DFT results

According to PBEsol, WMoRh2 (space group P4/mmm, tetragonal) has a lowest Γ-point phonon frequency excluding acoustic modes (imaginary reported as negative) of 127.3 1/cm, a mean coefficient of linear thermal expansion at T = 300 K of 6.758 10⁻⁶/K, a linear thermal expansion coefficient perpendicular to the c axis at 300 K of 5.838 10⁻⁶/K, a linear thermal expansion coefficient parallel to the c axis at 300 K of 8.597 10⁻⁶/K, an average Grüneisen parameter at 300 K of 2.274 and a heat capacity at constant pressure (300 K) of 97.08 J/(mol K).
According to PET-OMAD-S (machine-learned potential), WMo2Ta (space group P4/mmm) has a lowest Γ-point phonon frequency excluding acoustic modes (imaginary reported as negative) of 108.6 1/cm, a mean coefficient of linear thermal expansion at T = 300 K of 5.470 10⁻⁶/K, a linear thermal expansion coefficient perpendicular to the c axis at 300 K of 5.401 10⁻⁶/K, a linear thermal expansion coefficient parallel to the c axis at 300 K of 5.609 10⁻⁶/K, an average Grüneisen parameter at 300 K of 1.659 and a heat capacity at constant pressure (300 K) of 94.60 J/(mol K).
At the PET-OMAD-S (machine-learned potential) level, Ba3BiO (space group Pm-3m, cubic) shows a lowest Γ-point phonon frequency excluding acoustic modes (imaginary reported as negative) of 59.36 1/cm, a mean coefficient of linear thermal expansion at T = 300 K of 19.73 10⁻⁶/K, an average Grüneisen parameter at 300 K of 1.767, a heat capacity at constant pressure (300 K) of 124.90 J/(mol K) and an entropy S at T = 298.15 K of 240.80 J/(mol K).
At the PBEsol level, SnGeSi2O8 (space group Immm, orthorhombic) shows a lowest Γ-point phonon frequency excluding acoustic modes (imaginary reported as negative) of 132.3 1/cm, an average high-frequency dielectric constant of 3.995, a mean coefficient of linear thermal expansion at T = 300 K of 5.042 10⁻⁶/K, an average Grüneisen parameter at 300 K of 1.247, a heat capacity at constant pressure (300 K) of 199.1 J/(mol K) and an entropy S at T = 298.15 K of 152.2 J/(mol K).
According to r2SCAN, GeSiO4 (space group Cmmm) has a lowest Γ-point phonon frequency excluding acoustic modes (imaginary reported as negative) of 196.0 1/cm, a mean coefficient of linear thermal expansion at T = 300 K of 4.260 10⁻⁶/K, an average Grüneisen parameter at 300 K of 1.190, a heat capacity at constant pressure (300 K) of 92.34 J/(mol K) and an entropy S at T = 298.15 K of 63.72 J/(mol K).
At the PET-OMAD-S (machine-learned potential) level, AlB2N2P (space group I-4m2, tetragonal) shows a lowest Γ-point phonon frequency excluding acoustic modes (imaginary reported as negative) of 292.7 1/cm, a mean coefficient of linear thermal expansion at T = 300 K of 4.582 10⁻⁶/K, a linear thermal expansion coefficient perpendicular to the c axis at 300 K of 4.247 10⁻⁶/K, a linear thermal expansion coefficient parallel to the c axis at 300 K of 5.253 10⁻⁶/K, an average Grüneisen parameter at 300 K of 1.083 and a heat capacity at constant pressure (300 K) of 87.84 J/(mol K).
According to PBEsol, BaPtO3 (space group Cmcm, orthorhombic) has a lowest Γ-point phonon frequency excluding acoustic modes (imaginary reported as negative) of 81.01 1/cm, a mean coefficient of linear thermal expansion at T = 300 K of 7.145 10⁻⁶/K, an average Grüneisen parameter at 300 K of 1.349, a heat capacity at constant pressure (300 K) of 100.65 J/(mol K) and an entropy S at T = 298.15 K of 112.20 J/(mol K).
According to PET-OMAD-S (machine-learned potential), L12 Cu3Al (space group Pm-3m, cubic) has a lowest Γ-point phonon frequency excluding acoustic modes (imaginary reported as negative) of 160.0 1/cm, a mean coefficient of linear thermal expansion at T = 300 K of 21.78 10⁻⁶/K, an average Grüneisen parameter at 300 K of 2.759, a heat capacity at constant pressure (300 K) of 98.12 J/(mol K) and an entropy S at T = 298.15 K of 124.64 J/(mol K). When Cu3Al (phase not stated) is measured, the heat capacity is 96.4 J/(mol K) (298 K).
At the PBEsol level, ScAuO2 (space group R-3m, rhombohedral) shows a lowest Γ-point phonon frequency excluding acoustic modes (imaginary reported as negative) of 111.1 1/cm, an average high-frequency dielectric constant of 7.619, a linear thermal expansion coefficient perpendicular to the c axis at 300 K of 8.719 10⁻⁶/K, a linear thermal expansion coefficient parallel to the c axis at 300 K of -2.707 10⁻⁶/K, a heat capacity at constant pressure (300 K) of 80.56 J/(mol K) and an entropy S at T = 298.15 K of 99.04 J/(mol K).
At the PBEsol level, FeSb2 (space group Pnnm, orthorhombic) shows a lowest Γ-point phonon frequency excluding acoustic modes (imaginary reported as negative) of 89.02 1/cm, a mean coefficient of linear thermal expansion at T = 300 K of 9.567 10⁻⁶/K, an average Grüneisen parameter at 300 K of 1.662, a heat capacity at constant pressure (300 K) of 72.60 J/(mol K) and an entropy S at T = 298.15 K of 99.24 J/(mol K).
At the PBEsol level, CaPd2Ga3 (space group P6/mmm) shows a lowest Γ-point phonon frequency excluding acoustic modes (imaginary reported as negative) of 58.41 1/cm, a mean coefficient of linear thermal expansion at T = 300 K of 15.20 10⁻⁶/K, a linear thermal expansion coefficient perpendicular to the c axis at 300 K of 19.27 10⁻⁶/K, a linear thermal expansion coefficient parallel to the c axis at 300 K of 7.078 10⁻⁶/K, an average Grüneisen parameter at 300 K of 1.993 and a heat capacity at constant pressure (300 K) of 149.70 J/(mol K).
At the PET-OMAD-S (machine-learned potential) level, InGa3Al2N6 (space group Pmm2, orthorhombic) shows a lowest Γ-point phonon frequency excluding acoustic modes (imaginary reported as negative) of 89.71 1/cm, a mean coefficient of linear thermal expansion at T = 300 K of 3.577 10⁻⁶/K, an average Grüneisen parameter at 300 K of 0.755, a heat capacity at constant pressure (300 K) of 210.2 J/(mol K) and an entropy S at T = 298.15 K of 194.4 J/(mol K).